Calculated properties

[r²SCAN] PbY2O5 (Pbam): calculated bandgap = 1.5 eV
[r²SCAN] Y2Pt2Zn15 (R-3m): resistivity–mean free path product along the worst axis = 19.2 ×10⁻¹⁶ Ω m²
[r²SCAN] AgCe2O2S2 (P-3m1): ε2^inter(3 eV) = 4.3, ε2^inter(5 eV) = 4.5
[r2SCAN+rVV10] indium gallium bromide (InGaBr4) (P2/c): high-frequency edge of the phonon DOS = 291 1/cm, zone-center wavenumber νLO of the highest longitudinal mode = 290 1/cm
[r2SCAN+rVV10] hexagonal Pd2Ge (P-62m): net spin moment = 0.0 μB/atom
[r²SCAN] intermetallic MgCuAgZn (F-43m): ωp = 8.92 eV, root-mean-square Fermi velocity = 13.4 ×10⁵ m/s, product of resistivity and mean free path = 8.37 ×10⁻¹⁶ Ω m²
[r2SCAN+rVV10 shifted to the HSE06 gap] Pt2Se3S (P-3m1): calculated E_onset − Eg = 0.60 eV, direct absorption onset at α = 10 μm⁻¹ = 1.29 eV, coefficient of direct absorption for 589 nm light = 63 per μm, ideal solar cell efficiency for a 0.5 μm thick absorber with direct absorption only = 4.4 %
[r²SCAN] Mn3Zn (P4/mmm): dNN(Mn–Mn) = 2.66 Å, minimum Mn–Zn interatomic distance = 2.66 Å
[r²SCAN] intermetallic HgSnBi2(110) slab (Fm-3m), 13.5 Å thin film: surface energy per unit area = 0.1 J m⁻²
[r2SCAN+rVV10] Bi2Se3O10(11-1)/MgO(100) interface: separation work = 0.560 J m⁻², closest atomic contact across the interface = 2.04 Å, potential step due to the interface dipole = 0.585 eV
[r2SCAN+rVV10 shifted to the HSE06 gap] C22H17N (C2): direct absorption onset at α = 1 μm⁻¹ = 3.61 eV, calculated E_onset − Eg = 0.02 eV, direct absorption onset at α = 10 μm⁻¹ = 3.62 eV, coefficient of direct absorption for 589 nm light = 0.00 per μm, ideal solar cell efficiency for a 0.5 μm thick absorber with direct absorption only = 0.8 %
[HSE06] Cs2LiYAt6 (Fm-3m): calculated bandgap = 3.5 eV
[r²SCAN] intermetallic TiCu2Ga5 (I4/mmm), ε_biax = +1% in the (001) plane: cell length a = 3.873 Å, c = 15.44 Å, crystal density = 7.512 g/cm^3, ⟨dNN⟩ = 2.630 Å, shortest Cu–neighbor distance in the first coordination shell = 2.594 Å, maximum first-shell Cu–neighbour separation r_max = 2.739 Å
[r²SCAN] Y3Mg2RhIr2Zn (Amm2): g(EF) = 0.48 per eV per atom
[r2SCAN + spin-orbit coupling] ScAsS3 (Pnma), conduction-band electrons (remark: The undoped crystal's own electrons and holes change the coefficient by 10 μV/K or more up to 10¹⁸ per cm³ at 900 K, and the second set's often at heavier doping and lower temperature too. Those values hang on the gap, and on giving electrons and holes the same relaxation time. r2SCAN usually makes a gap too narrow. HSE06 gives these bands a gap of 1.58 eV): Seebeck coefficient α for a doping density of 1e+18/cm³ at 900 K = -593 uV/K, Seebeck coefficient α for a doping density of 1e+19/cm³ at 900 K = -468 uV/K, Seebeck coefficient α for a doping density of 1e+20/cm³ at 900 K = -269 uV/K, Seebeck coefficient α for a doping density of 1e+21/cm³ at 900 K = -54 uV/K
[r²SCAN] Pd8GeBi2 (C2/m): minimum Pd–Ge interatomic distance = 2.47 Å, minimum Pd–Bi interatomic distance = 2.70 Å
[r2SCAN+rVV10] manganese tin selenide (MnSn4Se5) (I4): average volume per atom = 26 Å³ per atom
[r2SCAN+rVV10] silver manganese indium telluride (AgMnIn2Te4) (Fmm2): d ln M/d ln V = 0.01, K = 28.4 GPa
[r2SCAN+rVV10] C8H7KO2S (P21/c): effective hole mass parallel to b = 9.1 m₀, valence-band hole effective mass at an angle of 4° to the reciprocal axis c* = 14 m₀, effective mass of holes at 4° to the a-axis = 36 m₀
[r²SCAN] intermetallic BaPd2In2 (P4/nmm): ε2^inter(0.5 eV) = 68, ε2^inter(0.75 eV) = 43, ε2^inter(1 eV) = 36, ε2^inter(1.25 eV) = 28, ε2^inter(1.5 eV) = 22, ε2^inter(2 eV) = 11
[r²SCAN] LaSeCl (Pnma), neutral Cl interstitial (Cl_{i}), 24-atom cell, chemical potentials of the pure elements: formation enthalpy = 2.0 eV
[r2SCAN + spin-orbit coupling] Cr2FeIr3 (Cmmm): MCA constant = 3.91 MJ/m³
[r²SCAN] sodium thorium gold selenide (Na2ThAu2Se4) (C2/m): average volume per atom = 25 Å³ per atom
[r²SCAN] potassium bismuth oxide (KBiO2) (C2/c), (010) surface, K-terminated, with Bi beneath: calculated electronic band gap of the surface = 2.15 eV
[r2SCAN+rVV10 shifted to the HSE06 gap] P15H (P-1): refractive index for 589 nm light polarised at an angle of 37° to the a-axis = 3.05, principal refractive index at 589 nm (axis inclined 29° to c) = 3.17, refractive index for 589 nm light polarised at an angle of 46° to the b-axis = 3.48
[HSE06+BSE] hafnium tin oxide (HfSnO4) (C2/c): refractive index at λ = 589 nm from the Bethe–Salpeter equation = 2.197
[r2SCAN+rVV10] MoOAsF9 (P2_1/c): effective electron mass in the c direction = 24 m₀, electron mass parallel to the b-axis = 31 m₀
[r²SCAN] intermetallic TiIrRhPt (Pmmm), uniaxial ε_[100] = +3%, ε⊥ = 0: lowest q = 0 optical phonon frequency ν_opt (minus sign if imaginary) = 114.3 1/cm
[r²SCAN] intermetallic Nb4RhPt3(001) slab (C2/m), terminated by half a plane of Pt, with Nb, Pt, Nb and Rh beneath: surface energy per unit area = 2.7 J m⁻²
[r²SCAN] intermetallic Ti2WIn (P4/mmm): number of electrons in occupied 3d states per Ti atom = 2.9, occupied Ti 3d band centre relative to EF = -1.61 eV, number of electrons in occupied 5d states per W atom = 5.1, occupied W 5d band centre relative to EF = -1.85 eV, number of electrons in occupied 5s states per In atom = 1.1, occupied In 5s band centre relative to EF = -6.20 eV
[r2SCAN+SOC] hafnium indium gallium carbide (Hf4InGaC2) (R-3m), SL with (m, n) = (2, 2): density of states within about 0.4 eV of the Fermi energy = 0.275 states/eV per atom
[r2SCAN+U] Ra2CuMn(P2O7)2 (P1): number of electrons in occupied 3d states per Cu atom = 9.2, band center ε_3d − E_VBM of occupied Cu states = -2.73 eV, number of electrons in occupied 3d states per Mn atom = 5.2, band center ε_3d − E_VBM of occupied Mn states = -2.31 eV, number of electrons in occupied 3p states per P atom = 1.1, band center ε_3p − E_VBM of occupied P states = -6.51 eV